| formula | space group | theory | remark | result |
|---|---|---|---|---|
| GaAl4Sb5 | R3m | r2SCAN+rVV10 | - | total magnetic moment 0.00 μB per formula unit |
| Ti3Pb | P6_3/mmc | r²SCAN | - | magnetic moment 0.00 μB per formula unit |
| rock salt UAs | - | r²SCAN | another spin order may be lower | magnetic moment 2.73 μB per formula unit |
| L12 TaCo3 | Pm-3m | r²SCAN | - | magnetic moment 1.82 μB per formula unit |
| RbLaAg2Sb2 | P-3m1 | r2SCAN+rVV10 | - | total magnetic moment 0.00 μB/formula unit |
| Bi2OSe2 | P4/nmm | rev-vdW-DF2 | - | net moment per formula unit 0.00 μB |
| NaSi2N3 | Cmc21 | r²SCAN | - | total spin moment per formula unit 0.00 μB |
| Hg3(BF4)2F4 | C2/c | HSE06+D3 | - | total magnetic moment 0.00 μB/formula unit |
| KCl3 | Pm-3n | r²SCAN | - | total magnetization per formula unit 0.00 μB |
| MoOF2 | Imma | r2SCAN+U | - | magnetic moment 2.0 μB/formula unit |
| Y2Si2O7 | P2/c | r2SCAN+rVV10 | - | net moment 0.00 μB/formula unit |
| Li6TlPb8Cl24 | C2 | HSEsol | - | net magnetic moment 0.00 μB per formula unit |
| K3Fe2Cl7 | I4/mmm | LDA | another spin order may be lower | net moment per formula unit 8.00 μB |
| Tb3Mg11Ru2 | P4/mmm | r²SCAN | 4f moments left out | total magnetic moment per formula unit 0.00 μB |
| Y2Cr2O7 | I4_1/a | HSE | - | magnetic moment 4.00 μB per formula unit |
| LaMgIrIn3 | Cmcm | r²SCAN | - | magnetic moment 0.00 μB per formula unit |